Simulation summary

r²SCAN gives Pd5Au4 in C2/m an E_hull of 6 meV/atom, a crystal binding energy relative to isolated atoms of 3.89 eV/atom, a density of states at the Fermi level of 0.85 per eV per atom, a bare Sommerfeld coefficient of 18.00 mJ/(mol K²), a crystal density of 15.18 g/cm^3 and a formation energy per atom including spin-orbit coupling of -0.104 eV/atom.
r²SCAN gives FeNb₄Si in P4/mcc, No. 124 an E_hull of 79 meV/atom, a crystal binding energy relative to isolated atoms of 6.10 eV/atom, a density of states at the Fermi level of 0.91 per eV per atom, a bare Sommerfeld coefficient of 12.84 mJ/(mol K²) and a crystal density of 7.79 g/cm^3.
r²SCAN gives CoRuSi in Pnma, No. 62 an E_hull of 101 meV/atom, a crystal binding energy relative to isolated atoms of 5.57 eV/atom, a density of states at the Fermi level of 0.44 per eV per atom, a bare Sommerfeld coefficient of 3.09 mJ/(mol K²) and a crystal density of 8.70 g/cm^3.
r²SCAN gives Au₂V in Immm, No. 71 an E_hull of 0.0 meV/atom, a crystal binding energy relative to isolated atoms of 4.01 eV/atom, a density of states at the Fermi level of 0.44 per eV per atom, a bare Sommerfeld coefficient of 3.09 mJ/(mol K²), a crystal density of 14.76 g/cm^3 and a formation energy per atom including spin-orbit coupling of -0.192 eV/atom.
r²SCAN gives La₂Ni₉Sb in Cmmm, No. 65 an E_hull of 70 meV/atom, a crystal binding energy relative to isolated atoms of 4.66 eV/atom, a density of states at the Fermi level of 0.65 per eV per atom, a bare Sommerfeld coefficient of 18.2 mJ/(mol K²), a crystal density of 8.65 g/cm^3 and a formation energy per atom including spin-orbit coupling of -0.304 eV/atom.
r²SCAN gives Ga₃Ge in P6₃/mmc, No. 194 an E_hull of 261 meV/atom, a crystal binding energy relative to isolated atoms of 2.84 eV/atom, a density of states at the Fermi level of 0.40 per eV per atom, a bare Sommerfeld coefficient of 3.80 mJ/(mol K²) and a crystal density of 6.44 g/cm^3.
r²SCAN gives Fe₄IrV in F4̄3m, No. 216 an E_hull of 133 meV/atom, a crystal binding energy relative to isolated atoms of 5.15 eV/atom, a density of states at the Fermi level of 1.08 per eV per atom, a bare Sommerfeld coefficient of 15.30 mJ/(mol K²), a crystal density of 10.28 g/cm^3 and a formation energy per atom including spin-orbit coupling of -0.079 eV/atom.
r²SCAN predicts that Ag₂Ca₂Ge in C2/m, No. 12 has an E_hull of 96 meV/atom, a crystal binding energy relative to isolated atoms of 3.13 eV/atom, a density of states at the Fermi level of 0.65 per eV per atom, a bare Sommerfeld coefficient of 7.60 mJ/(mol K²) and a crystal density of 5.08 g/cm^3.